Calculated properties

According to PET-OMat-S (machine-learned potential), monoclinic InGa3PAs3 (space group Pm, monoclinic) has a unit-cell volume of 196.0 Å³ and a number of atoms in the cell of 8.

According to GGA-PBE, zinc-blende gallium(III) phosphide (space group F-43m, cubic) has a unit-cell volume (8 atoms) of 166.7 Å³.

At the GGA-PBEsol level, L12 FePd3 shows a unit-cell volume (4 atoms) of 56.02 Å³ and a volume per atom of 14.01 Å³.

According to DFT-LDA, tetragonal calcium zirconium titanium oxide Ca2ZrTiO6 (space group P4/mmm, tetragonal) has a unit-cell volume of 122.2 Å³ and a number of atoms in the cell of 10.

At the r²SCAN+rVV10 level, trigonal HgSbO3 (space group P-31m, trigonal) shows a unit-cell volume of 181.4 Å³, a number of formula units Z of 2 and a volume per atom of 18.14 Å³.

At the optB88-vdW level, tetragonal Sc-Au-In compound ScAuIn5 (space group P4/mmm, tetragonal) shows a unit-cell volume (Z = 1) of 171.3 Å³.

At the GGA-PBEsol level, trigonal indium gallium aluminum nitride InGaAl2N4 (space group P3m1, trigonal) shows a unit-cell volume of 95.18 Å³ and a number of formula units Z of 1.

According to CHGNet 0.3.0 (machine-learned potential), L10 NiCo (space group P4/mmm) has a unit-cell volume (2 atoms) of 21.57 Å³.

According to vdW-DF-cx, tetragonal Mo-Ag-Cu compound Mo2Ag2Cu (space group I4mm, tetragonal) has a unit-cell volume of 150.9 Å³, a number of formula units Z of 2 and a volume per atom of 15.09 Å³.

At the GGA-PBE level, triclinic SnPbTeSe (space group P1, triclinic) shows a unit-cell volume of 259.9 Å³ and a number of formula units Z of 2.

According to MACE-MPA-0 (machine-learned potential), cubic Ti-Mo-Cu compound TiMoCu (space group F-43m, cubic) has a unit-cell volume of 211.2 Å³ and a number of formula units Z of 4.

According to PET-OMat-S (machine-learned potential), trigonal In2GaAsSb2 (space group P3m1, trigonal) has a unit-cell volume of 192.5 Å³ and a number of formula units Z of 1.

According to GGA-PBEsol, orthorhombic Pb5SSe2Te2 (space group Imm2, orthorhombic) has a unit-cell volume of 597.2 Å³, a number of atoms in the cell of 20 and a volume per atom of 29.86 Å³.

At the r²SCAN+U+rVV10 level, scheelite-type europium(II) molybdate shows a unit-cell volume (Z = 4) of 322.8 Å³ and a volume per atom of 13.45 Å³.

At the MACE-MPA-0 (machine-learned potential) level, cubic Mg-Nb-Fe compound MgNbFe2 (space group Fm-3m, cubic) shows a unit-cell volume (16 atoms) of 227.9 Å³ and a volume per atom of 14.24 Å³.

At the rev-vdW-DF2 level, hexagonal B2NP (space group P-6m2, hexagonal) shows a unit-cell volume of 48.74 Å³ and a number of formula units Z of 1.

At the PET-OMat-S (machine-learned potential) level, Ni4GeSi3 (space group Pm) shows a unit-cell volume (8 atoms) of 99.96 Å³.

At the r²SCAN+rVV10 level, tetragonal tungsten(VI) oxytetrachloride (space group I4, tetragonal) shows a unit-cell volume of 275.2 Å³ and a number of formula units Z of 2.

According to r²SCAN, cubic dysprosium magnesium molybdenum sulfide Dy3Mg2MoS8 (space group P-43m, cubic) has a unit-cell volume (56 atoms) of 1286 Å³.

According to GGA-PBEsol, cubic scandium tin oxide Sc3SnO (space group Pm-3m, cubic) has a unit-cell volume of 85.00 Å³ and a number of formula units Z of 1.

At the r²SCAN+U level, tetragonal calcium copper oxide CaCu5O6 (space group P4_2/mmc, tetragonal) shows a unit-cell volume (48 atoms) of 525.6 Å³ and a volume per atom of 10.95 Å³.

At the PET-OMat-S (machine-learned potential) level, orthorhombic Pt-Cu compound Pt3Cu (space group Cmmm, orthorhombic) shows a unit-cell volume (Z = 2) of 117.9 Å³.

At the PET-OMat-S (machine-learned potential) level, tetragonal TlHBr2 (space group I4/mcm, tetragonal) shows a unit-cell volume (Z = 4) of 475.9 Å³ and a volume per atom of 29.74 Å³.

According to MS0, TaNb (space group Fd-3m) has a unit-cell volume of 282.4 Å³ and a number of atoms in the cell of 16.